Computed values

a-Al0.6Si0.4O0.38N0.88/4H-SiC
functional: r2SCAN with hybrid band edges
remark: a learned potential made the glass
hole barrier: 0.818 eV